{"compound": "LiSrRhH6", "space_group": "P3m1", "method": "a learned potential, on a structure that the potential relaxed and DFT didn't", "equilibrium volume V0 from ML force field relaxation only (no DFT relaxation) [Å^3/atom]": 13.10, "MLIP formation energy (MLIP-relaxed structure, no DFT relaxation) [eV per atom]": -0.427, "MLIP energy above competing phases (MLIP-relaxed structure, no DFT relaxation) [meV per atom]": 80}